First-principles data

Within SevenNet-l3i5 (machine-learned potential), W2Ag (P-3m1) is found to have a volume of the unit cell (3 atoms) of 49.37 Å³ and a volume per atom of 16.46 Å³.